First-principles data

Calculations on Rb3Ce2ThTe6 in #12 with r2SCAN+rVV10 yield a cell volume of 943.0 Å³ and a number of formula units Z of 2.